DFT results

According to r2SCAN+rVV10, monoclinic RhSbS<sub>4</sub> (space group C2/m) has a phonon entropy S<sub>ph</sub>(50 K) of 10.8 J/(mol K), a phonon entropy S<sub>ph</sub>(100 K) of 38.4 J/(mol K), a phonon entropy S<sub>ph</sub>(200 K) of 101.4 J/(mol K), a phonon entropy S<sub>ph</sub>(298 K) of 151.2 J/(mol K), a phonon entropy S<sub>ph</sub>(600 K) of 249.0 J/(mol K) and a phonon entropy S<sub>ph</sub>(1000 K) of 324.0 J/(mol K).
At the r2SCAN, harmonic, at constant volume level, monoclinic Ni<sub>3</sub>RhSi<sub>4</sub> (space group Pm) shows a harmonic heat capacity C<sub>V</sub> at 298 K (r2SCAN) of 173.6 J/(mol K).
At the r2SCAN+rVV10 level, a-Hf–Al–O–N (23.5 at.% Hf, 17.7 at.% Al, 29.4 at.% O and 29.4 at.% N) (remark: a learned potential made the glass) shows a vibrational entropy (300 K) of 2.14 k_B per atom and a ZPVE of 77.2 meV atom⁻¹.
At the DFT-r2SCAN level, Ni8Ir2Zn (space group C2/m) shows an E_above_hull of 19 meV atom⁻¹, a cohesive energy (E<sub>coh</sub>) of 4.85 eV/atom, a DOS at the Fermi level of 0.97 per eV per atom, an unrenormalised electronic heat capacity coefficient of 25.2 mJ/(mol K²), a density ρ of 12.07 g cm⁻³ and an energy of formation including the spin-orbit interaction of -0.040 eV/atom.